1. LiNbO2 (P63/mmc), plane: (0 0 1), along: 1 0 0: r2SCAN meta-GGA ideal shear strength 6.6 GPa, shear strain at the peak stress 18 %